Simulation summary

We ran PBE on NbTaW2 (P4/mmm) and found that its volume of the unit cell is 68.01 Å³ and its number of formula units Z is 1.